Computed values

## Zr2CuSb3 [P-4m2, No. 115], compare: mixture
PBEsol results
GGA-PBEsol bandgap E_g: 0.00 eV

## Cs2Li5Zn2Cl11 [R3, No. 146], compare: mixture
PBEsol results
GGA-PBEsol bandgap E_g: 4.62 eV